DFT results

formula, symmetry, case, theory, result
Cr1 O7 Sb1 Sr3, I4mm, -, r²SCAN+U and HSE06, wavenumber ν̃ of the most intense IR line 542 1/cm; integrated molar absorption coefficient of the strongest IR band 1551 km/mol; total integrated IR intensity 9401 km/mol; frequency of the highest polar LO mode 813 1/cm
Sr2MnNi3As4, P-4m2, -, r2SCAN, volume 18 Å^3/atom
Mg5 Na1, P6/mmm, -, BLYP, "elastic stiffness constant C33 57.60 GPa; elastic stiffness constant C44 15.49 GPa; Hill-averaged Poisson ratio 0.233; polycrystalline longitudinal elastic wave velocity v_l 5.556 km s⁻¹; speed of sound (shear waves, polycrystal) 3.278 km s⁻¹; Debye temperature from elastic constants 358.4 K"
NaLiZnSe2, C2/m, "(010) surface, 8.1 Å film", optB88-vdW, E_vac − E_VBM 5.1 eV
Sc1 Se4 Tl1, P4/nbm, -, r²SCAN+rVV10, energy above hull (E_hull) 38 meV/atom; cohesive energy E_c 3.83 eV atom⁻¹; density 6.33 g/cm³; spin-orbit-corrected formation energy per atom -0.907 eV atom⁻¹
Fe1 Y3 Zn2, P4/mmm, -, LDA, density of electronic states g(E) within roughly 0.2 eV on either side of the Fermi level 1.148 states/eV per atom; spin polarization near the Fermi level -32.74 %; maximum spin magnetic moment on a single atom 1.353 μ_B
L12 TiNi3, -, -, BEEF-vdW, "elastic stiffness constant C44 112.9 GPa; Hill-averaged Poisson ratio 0.286; polycrystalline longitudinal elastic wave velocity v_l 6.244 km s⁻¹; speed of sound (shear waves, polycrystal) 3.421 km s⁻¹; Debye temperature from elastic constants 497.5 K"
Ga1 Mg1 Rb2 Sb2, Ibam, -, r²SCAN+rVV10, imaginary part of the dielectric constant due to interband transitions at 3 eV 8.7; imaginary part of the dielectric constant due to interband transitions at 5 eV 8.2
K2Zn(H2P2O7)2·2H2O, P-1, antisite zinc on the potassium sublattice, r²SCAN with HSE06 band edges, "zero-phonon line for hole capture in charge state 0 4.24 eV; relaxation energy for hole capture in charge state 0 1.94 eV; free-to-bound emission peak (radiative hole capture, initial q = 0) 2.30 eV; emission FWHM at 300 K for hole capture in charge state 0 0.88 eV"
Ag4 In5 Sr2, Fmmm, -, r2SCAN, bare conduction-electron plasma energy E_p 4.37 eV; lowest unscreened intraband plasma energy over electric-field directions 4.13 eV; lowest plasmon energy ħω_pl 9.98 eV; plasmonic quality factor −ε_1/ε_2 at 633 nm 0.66; solar absorptance at zero transmittance 30 %; fraction of daylight transmitted by a 10-nm-thick film 28 %
B2 Co1 Fe1 Y1, I-4m2, -, r2SCAN, principal component of the electric field gradient at the yttrium site -11.5 ×10²¹ V/m²; quadrupole asymmetry parameter for yttrium 0.00; principal component of the electric field gradient at the iron site 5.12 ×10²¹ V/m²; quadrupole asymmetry parameter for iron 0.00; principal component of the electric field gradient at the cobalt site 3.92 ×10²¹ V/m²; quadrupole asymmetry parameter for cobalt 0.00
WTeO6, P21/c, -, r2SCAN, heat of formation -1.6 eV atom⁻¹
F6 Fe1 Nb1, Fm-3m, "+1% biaxial strain in the (001) plane, other dimensions held", LDA, net magnetic moment μ 0.4 μB per atom
Cu2 Ni15 Sr2, R-3m, -, r²SCAN + spin-orbit coupling, hardness parameter κ 2.16; theoretical (BH)_max 33 kJ/m³; spin magnetisation 0.41 T
Ge4 Mn6 Sc1 Sn2, P6/mmm, -, r2SCAN, log-log slope of magnetic moment versus volume 1.30; bulk modulus 105 GPa
RbC2O2, C2/m, -, r2SCAN, average partial charge on rubidium by Bader partitioning 0.90 e; average partial charge on carbon by Bader partitioning 0.85 e; average partial charge on oxygen by Bader partitioning -1.30 e
Fe6 P4 Sc1, P-6m2, -, r2SCAN, mean Bader basin volume V_Bader of Sc 9.9 Å³; mean Bader basin volume V_Bader of Fe 10.2 Å³; mean Bader basin volume V_Bader of P 15.1 Å³
Ge1 Nb1 Rh1 Ru1, I-4m2, -, r2SCAN, principal component of the electric field gradient at the niobium site -4.15 ×10²¹ V/m²; quadrupole asymmetry parameter for niobium 0.00; magnitude of the Nb quadrupole coupling constant 32.1 MHz; highest zero-field quadrupole resonance frequency of the Nb nuclei 5.36 MHz; principal component of the electric field gradient at the ruthenium site -1.01 ×10²¹ V/m²; quadrupole asymmetry parameter for ruthenium 0.00
RbK3Tl4Cl8, R-3m, -, r2SCAN, non-SOC r2SCAN band gap 3.95 eV
Cu1 F6 Mn1, R-3, on the lattice of MnAgF6, r²SCAN+rVV10, net magnetic moment μ 0.5 μB per atom
La2 N2 Se1, C2/c, -, r2SCAN, upper limit of the phonon spectrum 1047 1/cm; mean phonon frequency 260 1/cm; equivalent Debye temperature for the first phonon frequency moment 498 K; largest gap in the phonon spectrum 513 1/cm; zero-point energy (ZPE) 48.3 meV/atom; specific heat c_v at 298 K 0.277 J/g·K
Ru1 Ti2 V2, R-3m, -, MACE-MPA-0 (machine-learned potential), heat of formation -0.2 eV atom⁻¹
B1 W6, C2/m, -, r2SCAN, heat of formation -0.1 eV atom⁻¹
(001)-oriented Ba1 O1 Sn1 Sr2 surface, P4/mmm, "Sr2O termination above BaSn and, on the other side, BaSn termination above Sr2O", r²SCAN+rVV10, avg. surface energy γ_s 0.83 J/m²; mean surface stress (f_xx + f_yy)/2 (tension positive) 1.0 N/m